La$_{3}$Te$_{4}$ [I-43d] by r2SCAN → unit cell volume 917.3 Å³, number of atoms in the cell 28, volume per atom 32.76 Å³
Pb$_{3}$CdS$_{2}$Se$_{2}$ [Pmm2] by vdW-DF2 → unit cell volume (Z = 1) 237.2 Å³
AgInSeTe [I212121] by PBEsol → unit cell volume (Z = 4) 481.2 Å³
Mn$_{2}$Na$_{3}$P$_{3}$ [P2$_{1}$/c] by r2SCAN → unit cell volume 1239 Å³, number of formula units Z 8
ScInO$_{3}$ [R3m] by r2SCAN → unit cell volume (hexagonal axes, Z = 3) 193.6 Å³
GeSiO4 [Cmmm] by PBE → unit cell volume 107.1 Å³, number of formula units Z 2
ZnFe$_{2}$Au [P4/mmm] by HSE06 → unit cell volume 58.01 Å³, number of formula units Z 1
Ni$_{4}$CaP$_{3}$ [P4/mmm] by r2SCAN → unit cell volume (8 atoms) 105.3 Å³
Ga$_{3}$InZn$_{4}$Ca$_{2}$ [P-4m2] by r2SCAN → unit cell volume 196.7 Å³, number of formula units Z 1
Al$_{4}$CuRu [R-3m] by LDA → unit cell volume (hexagonal axes) 285.3 Å³, number of atoms in the cell 18
NbCuLi$_{3}$O$_{5}$ [P-1] by r2SCAN → unit cell volume 186.4 Å³, number of formula units Z 2, volume per atom 9.320 Å³
Ga$_{2}$Ag$_{2}$TeS$_{3}$ [C2] by r²SCAN+rVV10 → unit cell volume 370.4 Å³, number of atoms in the cell 16, volume per atom 23.15 Å³